First-principles data

compound	space group	functional	result
C$_{26}$H$_{36}$MnN$_2$O$_{14}$	#2	r2SCAN+rVV10	electron density of states mass 11 m_e; effective density of conduction states at 300 K 9.5e+20 per cm³; distance to the next conduction band of its spin 0.04 eV; distance to the conduction bottom of the other spin 0.00 eV; hole density of states mass 8.7 m_e; effective density of valence states at 300 K 6.4e+20 per cm³
CuPtIrS$_4$	#74	r²SCAN	electron density of states mass 0.31 m_e; effective density of conduction states at 300 K 4.4e+18 per cm³; distance to the next conduction band 0.08 eV; hole mass 1.2 m_e; hole density of states mass 1.2 m_e; effective density of valence states at 300 K 3.4e+19 per cm³
Cs$_2$Zn$_3$SiP$_4$	#21	r²SCAN	electron density of states mass 0.70 m_e; effective density of conduction states at 300 K 1.5e+19 per cm³; distance to the next conduction band 0.81 eV; hole mass 0.80 m_e; hole density of states mass 1.4 m_e; effective density of valence states at 300 K 4.1e+19 per cm³
YBiOSe$_2$	#129	r2SCAN+rVV10	electron density of states mass 0.80 m_e; effective density of conduction states at 300 K 1.8e+19 per cm³; distance to the next conduction band 0.13 eV; hole mass 0.19 m_e; hole density of states mass 1.1 m_e; effective density of valence states at 300 K 2.8e+19 per cm³
CaLaPTe	#160	r2SCAN+rVV10	electron density of states mass 1.1 m_e; effective density of conduction states at 300 K 2.9e+19 per cm³; distance to the next conduction band 1.72 eV; hole mass 0.58 m_e; hole density of states mass 0.87 m_e; effective density of valence states at 300 K 2e+19 per cm³
Na$_4$AgAuAs$_2$	#12	r²SCAN	electron density of states mass 0.55 m_e; effective density of conduction states at 300 K 1e+19 per cm³; distance to the next conduction band 0.19 eV; hole mass 0.43 m_e; hole density of states mass 2.2 m_e; effective density of valence states at 300 K 8.3e+19 per cm³
Rb2Sn2SbAs	P3m1	r2SCAN+rVV10	electron density of states mass 0.23 m_e; effective density of conduction states at 300 K 2.8e+18 per cm³; distance to the next conduction band 1.11 eV; hole mass 0.37 m_e; hole density of states mass 1.2 m_e; effective density of valence states at 300 K 3.1e+19 per cm³
Na$_2$MnSn$_2$S$_6$	#12	r²SCAN	electron density of states mass 1.2 m_e; effective density of conduction states at 300 K 3.1e+19 per cm³; distance to the next conduction band of its spin 0.24 eV; hole mass 3.5 m_e; hole density of states mass 8.0 m_e; effective density of valence states at 300 K 5.7e+20 per cm³
Tl4CePu3Se8	R-3m	r2SCAN+rVV10	electron density of states mass 15 m_e; effective density of conduction states at 300 K 1.4e+21 per cm³; distance to the next conduction band of its spin 0.00 eV; hole density of states mass 15 m_e; effective density of valence states at 300 K 1.5e+21 per cm³; distance to the next valence band of its spin 0.47 eV
Cs$_4$NpF$_{10}$	#87	r²SCAN	electron density of states mass 28 m_e; effective density of conduction states at 300 K 3.8e+21 per cm³; distance to the next conduction band of its spin 0.01 eV; hole mass 50 m_e; hole density of states mass 23 m_e; effective density of valence states at 300 K 2.7e+21 per cm³
TmOI	#129	r2SCAN+rVV10	electron density of states mass 4.3 m_e; effective density of conduction states at 300 K 2.3e+20 per cm³; distance to the next conduction band 0.00 eV; hole mass 0.65 m_e; hole density of states mass 3.5 m_e; effective density of valence states at 300 K 1.7e+20 per cm³
Cr$_2$PaMoO$_8$	#5	r2SCAN+U	electron density of states mass 1.2 m_e; effective density of conduction states at 300 K 3.3e+19 per cm³; distance to the next conduction band of its spin 0.93 eV; distance to the conduction bottom of the other spin 0.85 eV; hole mass 2.7 m_e; hole density of states mass 2.7 m_e
Li6CaBr8	Fm-3m	r²SCAN	electron density of states mass 0.37 m_e; effective density of conduction states at 300 K 5.5e+18 per cm³; distance to the next conduction band 0.33 eV; hole mass 1.8 m_e; hole density of states mass 5.8 m_e; effective density of valence states at 300 K 3.5e+20 per cm³
YbCo$_4$O$_8$	#12	r2SCAN+U	electron density of states mass 14 m_e; effective density of conduction states at 300 K 1.4e+21 per cm³; distance to the next conduction band of its spin 0.02 eV; distance to the conduction bottom of the other spin 1.08 eV; hole mass 2.9 m_e; hole density of states mass 2.7 m_e
Ba2MnTaO6	I4/mmm	r2SCAN+U	electron density of states mass 2.2 m_e; effective density of conduction states at 300 K 8.2e+19 per cm³; distance to the next conduction band of its spin 1.56 eV; hole mass 0.77 m_e; hole density of states mass 1.9 m_e; effective density of valence states at 300 K 6.4e+19 per cm³
RbSrUCl$_6$	#163	r2SCAN+U	electron density of states mass 10 m_e; effective density of conduction states at 300 K 8.4e+20 per cm³; distance to the next conduction band of its spin 0.00 eV; distance to the conduction bottom of the other spin 0.32 eV; hole density of states mass 39 m_e; effective density of valence states at 300 K 6.1e+21 per cm³